Computed values

tetragonal barium tungsten oxide, -1% biaxial strain parallel to (001) | r2SCAN | out-of-plane strain normal to (001): 1.056 %
tetragonal Pt4Co (space group I4/mmm), +0.8% biaxial strain parallel to (001) | PBEsol | out-of-plane strain normal to (001): -0.980 %
UCuP2 (space group I4/mmm), +4.5% biaxial strain in the (001) plane | PBEsol | out-of-plane strain normal to (001): -5.745 %
Au2Cu2SnSb (space group I4mm), -2% biaxial strain in the (001) plane | r2SCAN | out-of-plane strain normal to (001): 2.783 %